DFT results

Ba$_2$SrWO$_6$ (space group C2/m), N-on-O substitution, on the 8j site with fractional coordinates 0.04, 0.27, 0.32
functional: r²SCAN with HSE06 band edges
unpaired-spin count for q = +3: 0.00
unpaired-spin count for q = +2: 1
unpaired-spin count for q = +1: 0.00
unpaired-spin count for q = -1: 0.00

Th$_2$O(PO$_4$)$_2$ (space group Cmce), S-on-O substitution, 8f lattice site located at 0, 0.05, 0.62
functional: r²SCAN with HSE06 band edges
remark: further charges may be stable
unpaired-spin count for q = +3: 1
unpaired-spin count for q = +2: 0.00
unpaired-spin count for q = 0: 0.00
unpaired-spin count for q = -2: 0.00